DFT results

crystal  space group  functional  result  experiment
ordered TiPdIn$_{0.5}$Al$_{0.5}$  P-6m2  r2SCAN  energy above the ground-state hull 31 meV per atom; cohesive energy 4.50 eV per atom; electronic DOS g(E$_F$) 0.65 per eV per atom; bare linear specific-heat coefficient γ$_b$ 4.59 mJ/(mol K²); mass density 7.59 g/cm³  -
LaMgAg  P-62m  r2SCAN  energy above the ground-state hull 0.0 meV per atom; cohesive energy 3.11 eV per atom; electronic DOS g(E$_F$) 1.04 per eV per atom; bare linear specific-heat coefficient γ$_b$ 7.38 mJ/(mol K²); mass density 5.70 g/cm³  -
Co2Ni2Pt  C2/m  r2SCAN  energy above the ground-state hull 37 meV per atom; cohesive energy 4.94 eV per atom; electronic DOS g(E$_F$) 0.95 per eV per atom; bare linear specific-heat coefficient γ$_b$ 11.25 mJ/(mol K²); mass density 12.18 g/cm³; ΔE$_f$ with SOC -0.054 eV per atom  -
La2Cu2In  P4/mbm  r2SCAN  energy above the ground-state hull 7 meV per atom; cohesive energy 3.98 eV per atom; electronic DOS g(E$_F$) 0.69 per eV per atom; bare linear specific-heat coefficient γ$_b$ 8.10 mJ/(mol K²); mass density 7.11 g/cm³  -
TiVRu  P3m1  r2SCAN  energy above the ground-state hull 64 meV per atom; cohesive energy 5.71 eV per atom; electronic DOS g(E$_F$) 0.74 per eV per atom; bare linear specific-heat coefficient γ$_b$ 5.25 mJ/(mol K²); mass density 7.78 g/cm³  -
Ga$_{12}$AgSc$_4$  Im-3m  r2SCAN  energy above the ground-state hull 51 meV per atom; cohesive energy 3.55 eV per atom; electronic DOS g(E$_F$) 0.43 per eV per atom; bare linear specific-heat coefficient γ$_b$ 17.2 mJ/(mol K²); mass density 6.32 g/cm³  -
Ni$_3$Hf$_7$  P6$_3$mc  r2SCAN  energy above the ground-state hull 18 meV per atom; cohesive energy 6.13 eV per atom; electronic DOS g(E$_F$) 0.97 per eV per atom; bare linear specific-heat coefficient γ$_b$ 22.8 mJ/(mol K²); mass density 12.52 g/cm³; ΔE$_f$ with SOC -0.290 eV per atom  -
SnIn$_2$Zn$_2$  P2/m  r2SCAN  energy above the ground-state hull 126 meV per atom; cohesive energy 2.08 eV per atom; electronic DOS g(E$_F$) 0.38 per eV per atom; bare linear specific-heat coefficient γ$_b$ 4.55 mJ/(mol K²); mass density 7.08 g/cm³; ΔE$_f$ with SOC 0.120 eV per atom  -
Sc2PdAg  Fm-3m  r2SCAN  energy above the ground-state hull 13 meV per atom; cohesive energy 4.33 eV per atom; electronic DOS g(E$_F$) 0.71 per eV per atom; bare linear specific-heat coefficient γ$_b$ 6.72 mJ/(mol K²); mass density 6.70 g/cm³  -
Y6N5F  C2/m  r2SCAN  energy above the ground-state hull 17 meV per atom; cohesive energy 6.24 eV per atom; electronic DOS g(E$_F$) 0.21 per eV per atom; bare linear specific-heat coefficient γ$_b$ 5.9 mJ/(mol K²); mass density 5.86 g/cm³  -
CuRh$_4$Ge$_2$  R-3m  r2SCAN  energy above the ground-state hull 15 meV per atom; cohesive energy 5.18 eV per atom; electronic DOS g(E$_F$) 0.45 per eV per atom; bare linear specific-heat coefficient γ$_b$ 7.42 mJ/(mol K²); mass density 10.42 g/cm³  -
Mn$_{11}$HfB  P1  r2SCAN  energy above the ground-state hull 162 meV per atom; cohesive energy 3.68 eV per atom; electronic DOS g(E$_F$) 0.64 per eV per atom; bare linear specific-heat coefficient γ$_b$ 19.6 mJ/(mol K²); mass density 7.61 g/cm³; ΔE$_f$ with SOC 0.016 eV per atom  -
Be$_{13}$Tm  Fm-3c  r2SCAN  energy above the ground-state hull 0.0 meV per atom; electronic DOS g(E$_F$) 0.17 per eV per atom; bare linear specific-heat coefficient γ$_b$ 5.7 mJ/(mol K²); mass density 3.65 g/cm³  density = 3.589 g/cm³ (X-ray density)
Co$_2$FeZr  R-3m  r2SCAN  energy above the ground-state hull 75 meV per atom; cohesive energy 5.15 eV per atom; electronic DOS g(E$_F$) 0.99 per eV per atom; bare linear specific-heat coefficient γ$_b$ 9.32 mJ/(mol K²); mass density 8.05 g/cm³  -
Y3Rh9GeB2  P-3m1  r2SCAN  energy above the ground-state hull 96 meV per atom; cohesive energy 5.89 eV per atom; electronic DOS g(E$_F$) 0.55 per eV per atom; bare linear specific-heat coefficient γ$_b$ 19.4 mJ/(mol K²); mass density 9.03 g/cm³  -
AlLa$_{12}$Si$_5$  Immm  r2SCAN  energy above the ground-state hull 34 meV per atom; cohesive energy 4.64 eV per atom; electronic DOS g(E$_F$) 0.78 per eV per atom; bare linear specific-heat coefficient γ$_b$ 33.1 mJ/(mol K²); mass density 5.57 g/cm³  -